First-principles data

## Cd4 S1 Te3 (space group Cm, monoclinic)
DFT-HSE06 results
cell volume V: 522.0 Å³
number of formula units Z: 2

## Al1 In1 Se4 Si1 (space group I222, orthorhombic)
DFT-HSE06 results
cell volume V: 413.3 Å³
number of atoms in the cell: 14

## C1 Si3 Ti4 (space group Fmmm, orthorhombic)
DFT-r2SCAN results
cell volume V: 446.5 Å³
number of formula units Z: 4

## Mo6 Pt7 (space group R-3m, rhombohedral)
EAM (force field) results
cell volume V (hexagonal axes, 39 atoms): 616.8 Å³

## CdCN2 (space group R-3m)
DFT-PBEsol results
cell volume V (hexagonal axes): 157.3 Å³
number of formula units Z: 3

## Mn4 Ni1 Pt3 (space group P4/mmm, tetragonal)
DFT-HSE06 results
cell volume V: 117.9 Å³
number of formula units Z: 1
volume per atom: 14.74 Å³

## GdMgAu (space group P-62m)
r2SCAN+rVV10 results
cell volume V (9 atoms): 205.0 Å³

## SnHg3S4 (space group I-42m)
PET-OMAD-S (machine-learned potential) results
cell volume V (16 atoms): 433.8 Å³

## Ag2 Co1 Nb4 (space group Cmmm, orthorhombic)
DFT-HSE06 results
cell volume V: 230.5 Å³
number of atoms in the cell: 14
volume per atom: 16.46 Å³

## In3Al2BN6 (space group P3m1)
DFT-PBE results
cell volume V: 150.5 Å³
number of atoms in the cell: 12

## Ca1 Nb1 O6 V1 (space group P1, triclinic)
DFT-PBEsol results
cell volume V: 115.6 Å³
number of atoms in the cell: 9
volume per atom: 12.84 Å³

## Ge1 Sc1 Se1 (space group P4/nmm, tetragonal)
r2SCAN+rVV10 results
cell volume V (6 atoms): 116.4 Å³
volume per atom: 19.40 Å³